Simulation summary

crystal	space group	functional	remark	result
Al3AsSb2	P3m1	PBE	-	unit cell volume 169.6 Å³; number of formula units Z 1; volume per atom 28.27 Å³
ScCuS2	Pnma	r2SCAN	-	conventional cell volume (Z = 4) 290.7 Å³; volume per atom 18.17 Å³
Zn4Sc2MgCa	R-3m	r2SCAN	-	unit cell volume (hexagonal axes) 464.0 Å³; number of formula units Z 3; volume per atom 19.33 Å³
YSeI	Pmmn	HSE06+D3	-	volume of the conventional unit cell (6 atoms) 197.5 Å³
RuWTa4	Cmmm	r2SCAN	-	unit cell volume (Z = 2) 201.6 Å³; volume per atom 16.80 Å³
ordered Ge1.5Sn1.5N4	P-6	SevenNet-0 (machine-learned potential)	-	cell volume (14 atoms) 208.7 Å³
Zr2Al3C4	P63/mmc	r2SCAN	-	unit cell volume 215.8 Å³; number of formula units Z 2
RuCu2O4	P-3m1	r2SCAN	-	cell volume 72.94 Å³; number of formula units Z 1
half-Heusler SnPdZr	-	PBEsol	doubtful	volume of the conventional unit cell (12 atoms) 251.3 Å³
AlReMoTi	F-43m	PBE	-	unit-cell volume (16 atoms) 242.2 Å³
Al3GaInAs5	R3m	PET-MAD-S 1.6 (machine-learned potential)	-	cell volume (hexagonal axes, 30 atoms) 718.7 Å³
ThSi2-type barium digermanide	-	r2SCAN	-	conventional cell volume 338.3 Å³; number of atoms in the cell 12; volume per atom 28.19 Å³
Ba2NiO4	Fd-3m	r2SCAN	-	cell volume (Z = 8) 978.7 Å³
BiSbSeTe2	P2/m	PET-OMAD-S+D3(BJ) (machine-learned potential)	-	cell volume (10 atoms) 289.1 Å³
RbNiPuBr6	P-31c	r²SCAN+U	-	cell volume (18 atoms) 664.2 Å³
Sc2PbTe4	I41/amd	r²SCAN+rVV10	-	unit cell volume 884.5 Å³; number of atoms in the cell 28
bismuth orthoniobate	Cc	r²SCAN+rVV10	-	cell volume (24 atoms) 333.1 Å³
TaTl2FrO4	I-42m	HSE06	-	conventional cell volume 376.9 Å³; number of formula units Z 2
ordered NiGe0.5Si0.5	P21/m	PBEsol	-	volume of the unit cell (8 atoms) 99.83 Å³
Ni2GeO4	Fd-3m	PET-OMat-S (machine-learned potential)	-	conventional cell volume (Z = 8) 575.0 Å³; volume per atom 10.27 Å³
Ba4Si5Ge3	R3	PBEsol	-	conventional cell volume (hexagonal axes) 929.4 Å³; number of formula units Z 3
RuCo5Cu2	Immm	SevenNet-l3i5 (machine-learned potential)	-	volume of the unit cell (16 atoms) 182.3 Å³
Bi4Pt4Hf3	I-42m	r2SCAN	-	unit-cell volume (22 atoms) 536.8 Å³; volume per atom 24.40 Å³
Ni2RuSi6	P-3m1	PBEsol	-	cell volume V (Z = 1) 122.4 Å³; volume per atom 13.60 Å³
ScLiS2	P-3m1	r2SCAN	-	cell volume (Z = 1) 72.10 Å³; volume per atom 18.03 Å³
InSb2O4Br	P4/mmm	optB88-vdW	-	unit cell volume (8 atoms) 132.7 Å³
AlIrBaO6	P312	SevenNet-l3i5 (machine-learned potential)	-	volume of the unit cell (9 atoms) 132.4 Å³; volume per atom 14.71 Å³
AuRb3I2	I4/mmm	HSE06	-	unit cell volume (12 atoms) 598.8 Å³
Mg2Ni6N	Fm-3m	r2SCAN	-	volume of the conventional unit cell (36 atoms) 397.1 Å³
RhLaTeO6	P-31c	r2SCAN	-	cell volume V 247.0 Å³; number of formula units Z 2
CdZnZrY	I4/mmm	PET-MAD-S 1.6 (machine-learned potential)	-	volume of the conventional unit cell (Z = 4) 354.2 Å³
Ni2GeRe2TeO14	P-31c	r²SCAN+U+rVV10	-	unit cell volume (40 atoms) 502.8 Å³